PBEsol predicts that CaF2-type platinum dialuminide (at a pressure of 3 GPa) has a lowest zone-centre optic mode frequency (negative when imaginary) of 249.0 cm⁻¹, a λ_ep of 0.400 and an electron mean free path at 300 K of 13.70 nm. r²SCAN+rVV10 gives ordered Cs0.25Rb0.75Cl in R-3m an average volume per atom of 36.6 Å3/atom.